Task: estimate the DFT (LDA) result for the calcium magnesium selenide CaMgSe2 in Cmcm.
Answer: electron effective mass 0.20 m_e

Task: estimate the EV93 result for PdTeO4 in C2/c.
Answer: electron effective mass 2.44 m_e

Task: estimate the r2SCAN+rVV10 result for TlAgTeCl6 in P312.
Answer: electron effective mass 1.20 m_e

Task: estimate the r2SCAN+rVV10 result for Ag3TeI in R3.
Answer: electron effective mass 0.30 m_e

Q: What does r2SCAN+D4 give for ordered Mg0.4Cd0.2Zn0.4S in I-4m2?
A: The electron effective mass is 0.23 m_e.

Task: estimate the DFT (r2SCAN) result for ZnSbAsO6 in P-31c.
Answer: electron effective mass 0.27 m_e

Task: estimate the DFT (r2SCAN) result for ErBiGeO5 in Pbca.
Answer: electron effective mass 0.55 m_e

Task: estimate the r2SCAN+U result for o-ErMnO3.
Answer: electron effective mass 1.60 m_e

Q: What does r2SCAN+rVV10 give for YS2Br2 in P-1?
A: The electron effective mass is 8.10 m_e.

Q: What does DFT (r2SCAN) give for Fr2NaAsO4 in P21/m?
A: The electron effective mass is 0.34 m_e.

Task: estimate the DFT (r2SCAN) result for CrBON in Pmc21.
Answer: electron effective mass 3.50 m_e

Q: What does MS1 give for B4As3P in P-43m?
A: The electron effective mass is 0.31 m_e.